Calculated properties

| Formula | Symmetry | System | Method | Remark | Result |
|---|---|---|---|---|---|
| K2Sn(NH2)6 | #148 | K vacancy | r2SCAN with HSE06 band edges | further charges may be stable | number of unpaired spins in charge state 0 1; number of unpaired spins in charge state -1 0.00 |
| HfZr3Ti3In | #187 | 1 + 1 superlattice | LDA+SOC | - | density of states within about 0.4 eV of the Fermi energy 1.246 states/eV per atom |
| Ce2AgO2S2 | #164 | - | r2SCAN | - | real part of the relative permittivity at 633 nm 8.3; optical dielectric constant (imaginary part, 633 nm) 0.42 |
| β-Ga2Se3 | Cc | neutral Ga vacancy, site 4a at 0 0.09 0, Ga-rich | r2SCAN | - | energy of formation 3.28 eV |
| Ta2Mn3Al | #65 | +2.4% biaxial strain in the (001) plane | PBEsol+DMFT | - | max. long-lived d moment (PM state) 0.726 μB; largest instantaneous d-electron local moment 1.986 μB; quasiparticle mass enhancement 1/Z 1.689 |
| Ca2CoZnC | P4/mmm | - | r2SCAN | - | average interband dielectric loss factor ε″ over the 800–2500 nm band 22 |
| FeCoP(2 1 0) | #62 | - | r2SCAN | - | surface energy γ 1.65 J m-2 |
| SrCu2GaAl2 | #63 | - | r2SCAN | - | Vzz at the Sr nucleus -3.29 ×10²¹ V/m²; asymmetry parameter η of the Sr EFG tensor 0.75; Sr quadrupolar coupling magnitude 24.2 MHz; highest Sr NQR frequency 3.85 MHz; Vzz at the Cu nucleus -1.83 ×10²¹ V/m²; asymmetry parameter η of the Cu EFG tensor 0.54 |